compound & symmetry & case & method & remark & result \\
\hline
diamond (carbon) & - & substitutional magnesium dopant paired with a substitutional magnesium dopant & HSE & Mg_C–Mg_C(+2) is lower with its parts further apart; Mg_C–Mg_C(+2) may not be converged; a lower state of Mg_C–Mg_C(+2) may be missing & trap level E$_t$ − E$_v$ (2+/2−) 1.38 eV; trap depth E$_c$ − E$_t$ (2+/2−) 3.92 eV \\
PdMgCuF$_6$ & P4$_2$nm & - & r²SCAN & - & ΔE$_f$ -2.32 eV per atom \\
vacancy-ordered double perovskite cesium hexachloroplumbate(IV) & - & in the Cs$_2$GeCl$_6$ lattice & CAM-B3LYP & - & computed minimum direct band gap 5.535 eV \\
Pt$_3$ZrSr$_2$Sb$_4$ & P-4m2 & ε$_{biax}$ = +2.4% in the (001) plane & TM & - & electronic density of states near the Fermi level (within about 0.2 eV) 0.431 states/eV per atom; ⟨σ$_∥$⟩ (tension positive) 2.185 GPa \\
Cs$_2$SiIBr$_5$ & I4mm & - & r2SCAN+rVV10 & - & NN Si–Br separation 2.41 Å; NN Si–I separation 2.68 Å; NN Cs–Br separation 3.78 Å \\
MnVNb & Imma & - & r2SCAN + spin-orbit coupling & - & magnetocrystalline anisotropy coefficient 0.85 MJ/m³; E$_{MCA}$ 0.15 meV per magnetic atom \\
Co5Pt2 & C2/m & - & r²SCAN & - & magnetic moment on the platinum atom 0.37 Bohr magnetons \\
BaDyCo4O7 & Cmc21 & - & r2SCAN+U shifted to the HSE06 gap & 4f levels left out & computed absorption threshold measured from the band-gap energy 0.04 eV; photon energy at which the direct absorption coefficient reaches 10 μm⁻¹ 2.48 eV; α at 589 nm (direct transitions only) 0.00 per μm; η$_{max}$ of an ideal 0.5 μm thick solar cell (direct transitions only) 17.4 % \\
BaHOI & P6$_3$mc & - & PBEsol+D3(BJ) & - & hole effective mass (harmonic mean over directions) 1.109 m_0 \\
KGaPu2Cl8 & P2/m & - & r2SCAN+U & - & K 3p PDOS per atom integrated over occupied states 6.0; potassium 3p band centre (filled states only, valence band top at zero) -12.35 eV; Ga 4s PDOS per atom integrated over occupied states 1.9; gallium 4s band centre (filled states only, valence band top at zero) -2.58 eV; Ga 4p PDOS per atom integrated over occupied states 0.7; Pu 6d PDOS per atom integrated over occupied states 1.7 \\
Al$_5$NiY$_3$ & P-62m & - & r²SCAN & - & principal component of the electric field gradient at the yttrium site -4.69 ×10²¹ V/m²; EFG asymmetry (Y) 0.28; principal component of the electric field gradient at the nickel site 2.06 ×10²¹ V/m²; EFG asymmetry (Ni) 0.00; absolute value of eQV_zz/h at the nickel nucleus 8.08 MHz; highest ν$_{NQR}$(Ni) 4.04 MHz \\
AsSeCl & C2/m & P = 1 GPa & r2SCAN+D3(BJ) & without LO-TO splitting & ω$_{max}$(Γ) 281 cm⁻¹ \\
CaYCo$_2$Ge$_2$ & C2/m & - & HSE & - & computed E$_g$ 0.00 eV \\
AlMnY$_3$S$_7$ & P6$_3$ & - & r2SCAN shifted to the HSE06 gap & - & static index of refraction (electronic only) 2.46; high-frequency dielectric constant 6.05; RI at 589 nm 2.59; zero-frequency electronic birefringence Δn(0) 0.039; birefringence Δn at 589 nm 0.065; Abbe number 13 \\
VMg$_3$Rb$_4$F$_{12}$ & Im-3m & - & r2SCAN+U & - & conduction-band effective mass 0.48 m_0 \\
Cu$_3$Te$_2$O$_6$Cl$_2$ & C2/m & - & r2SCAN+rVV10 & - & net magnetization 0.00 Bohr magnetons per atom \\
GaZnCoAg & F-43m & - & GGA-PBEsol & - & atomic volume 13.4 Å3/atom \\
GaAuSSe & Cm & - & r2SCAN+D3(BJ) & - & electronic density of states near the Fermi level (within about 0.2 eV) 0.179 states/eV per atom \\
AgRuO4 & I41/a & - & r2SCAN+DMFT at 600 K, paramagnetic, with an assumed rate for phonons & with mostly assumed scattering & ρ$_{DMFT}$(600 K) 201 uOhm cm; thermoelectric power calculated within DMFT at 600 K 6.1 μV K⁻¹ \\
CrTa$_{14}$Ti & Cmmm & - & r2SCAN + spin-orbit coupling & - & magnetocrystalline anisotropy coefficient 0.30 MJ/m³; E$_{MCA}$ 0.53 meV per magnetic atom \\
SrIrIn2 & Cmcm & - & r²SCAN & - & root-mean-square displacement of Sr along one axis at 0 K 0.045 Å; root-mean-square displacement of Ir along one axis at 0 K 0.034 Å; root-mean-square displacement of In along one axis at 0 K 0.039 Å \\
K3Tb(PO4)2 & P21/m & at 600 K & r²SCAN & - & median phonon MFP for thermal transport 4.5 nm; median group velocity of heat-carrying phonons 2.6 km s⁻¹; median lifetime of heat-carrying phonons 1.6 ps \\
K2PbHgCl6 & R3 & - & r²SCAN & - & mean electronic dielectric constant ε$_∞$ 3.505; mean long-wavelength refractive index 1.872 \\
NbZrSi$_2$O$_7$ & C2 & - & HSE & doubtful: a missing or small moment may come from starting with too little spin, or none & computed E$_g$ 0.00 eV \\